- NiFeS15 (P1): PBE unit cell volume 518.5 Å³, number of atoms in the cell 17, volume per atom 30.50 Å³